Simulation summary

## CaMg2Pd2As2 (space group R-3m)
r2SCAN results
reflection dip wavelength λ_dip: 400 nm
reflectance at the local minimum of the reflection spectrum: 31 %

## CsK2Sc(PO4)2 (space group P-3m1), at 300 K
r2SCAN results
cubic-to-harmonic force ratio in percent at classical thermal displacements: 14

## natrotantite (Na₂Ta₄O₁₁), hydrogen interstitial
r2SCAN with HSE06 band edges results
trap level E_t − E_v (+1/-1): 4.11 eV
trap depth E_c − E_t (+1/-1): 0.90 eV

## CdZnTeSe (space group R3m)
r2SCAN+rVV10 results
bulk modulus K: 50 GPa

## Mg₂Rh (space group I4/mmm)
OFR2 results
calculated density: 5.07 g cm⁻³
density of states at the Fermi level: 0.31 per eV per atom

## Mg₈CuAu₂ (space group C2/m)
r2SCAN results
bulk resistivity times mean free path along the axis where the product is largest: 17.3 ×10⁻¹⁶ Ω m²

## Zr₂FeGe₂ (space group C2/m)
r2SCAN results
largest sphere-integrated spin magnetic moment: 2.23 μB

## Ti9Si2C6 (space group P-31m), interstitial He
r2SCAN results
remark: in a cell of 17 atoms
binding energy of an extra helium atom to the host lattice: -1.14 eV
volume change on inserting one He atom: 4.1 Å³

## Al2TiI4Br4 (space group C2/m)
r2SCAN+U+rVV10 results
total magnetic moment per atom: 0.00 μB/atom

## Sr₂Rh₃Sb₄ (space group Fmmm)
r2SCAN results
DOS at E_F with SOC: 0.43 per eV per atom

## CaAgNiF₆ (space group C2/c)
r2SCAN+U results
formation energy per atom: -2.55 eV per atom

## Y₃InN (space group Pm-3m), +2.25% (001) biaxial strain
BEEF-vdW results
remark: without LO-TO splitting
maximum zone-center phonon frequency (no LO-TO splitting): 407 1/cm

## KBiRe₂O₆ (space group Pmn2₁)
r2SCAN+rVV10 results
bulk modulus K: 150 GPa

## Be₂ZnHgS₄ (space group P-42m)
PET-OMAD-S (machine-learned potential) results
wavenumber of the lowest-lying optical phonon at the Brillouin zone centre (negative if imaginary): 67.85 1/cm

## Zr₂TiGa (space group P4/mmm)
r2SCAN+D3(BJ)-ATM results
volume: 18.8 Å³ per atom

## monoclinic hafnia (space group P2₁/c), copper interstitial
r2SCAN results
metastable trap level E_t − E_v (+1/0): 4.15 eV
metastable trap level E_t − E_v (0/-1): 3.88 eV